Simulation summary

According to PBEsol+DMFT, Zr$_2$Ti$_2$O in P4/mmm (+0.8% equibiaxial strain in (110)) has a Sommerfeld coefficient γ of 15.625 mJ/(mol K²). According to DFT (r2SCAN), Sr2Mn2Cu15 in R-3m has an energy above the hull (EAH) of 29 meV/atom, an atomisation energy per atom of 3.63 eV per atom, a total DOS at the Fermi energy of 0.41 per eV per atom, a bare linear specific-heat coefficient γ$_b$ of 18.4 mJ/(mol K²) and a theoretical density of 7.50 g cm⁻³. According to DFT (r2SCAN), Zn$_5$Cu$_{12}$Ba$_2$ in R$\bar{3}$m has an energy above the hull (EAH) of 98 meV/atom, an atomisation energy per atom of 3.07 eV per atom, a total DOS at the Fermi energy of 0.48 per eV per atom, a bare linear specific-heat coefficient γ$_b$ of 21.5 mJ/(mol K²) and a theoretical density of 7.71 g cm⁻³. At the PBEsol+DMFT level, MnGa12 in Im-3 shows a Sommerfeld coefficient γ of 14.47 mJ/(mol K²).